LiZrRhSi in F-43m | HSE06 | volume of the conventional unit cell 230.7 Å³ | number of formula units Z 4 | volume per atom 14.42 Å³
Sn2TeSe in R3m | r2SCAN+rVV10 | volume of the conventional unit cell (hexagonal axes) 353.3 Å³ | number of formula units Z 3
Ta2CrCu in Fm-3m | MACE-MPA-0 (machine-learned potential) | volume of the conventional unit cell 237.7 Å³ | number of atoms in the cell 16
ZrTi5S8 in Cmmm | MACE-MPA-0 (machine-learned potential) | volume of the conventional unit cell 471.9 Å³ | number of formula units Z 2 | volume per atom 16.85 Å³
Hf4CuGe4 in C2/m | r2SCAN | volume of the conventional unit cell (Z = 2) 312.3 Å³ | volume per atom 17.35 Å³
Pr2Te4O11 in C2/c | vdW-DF3-opt2 | volume of the conventional unit cell 1044 Å³ | number of atoms in the cell 68
SrSnTi2O6 in Amm2 | PBE | volume of the conventional unit cell (20 atoms) 254.8 Å³
BaBi2 in Cmcm | r2SCAN+SOC | volume of the conventional unit cell 454.5 Å³ | number of formula units Z 4
In2W3N6 in Cm | r2SCAN | volume of the conventional unit cell (Z = 2) 258.3 Å³
RuWP2 in P63/mmc | r2SCAN | volume of the conventional unit cell 114.3 Å³ | number of atoms in the cell 8
NaCr3O6 in Cc | PBE+U | volume of the conventional unit cell (Z = 4) 520.0 Å³ | volume per atom 13.00 Å³
LiPd3H4 in Pm-3m | r2SCAN | volume of the conventional unit cell (8 atoms) 65.84 Å³ | volume per atom 8.230 Å³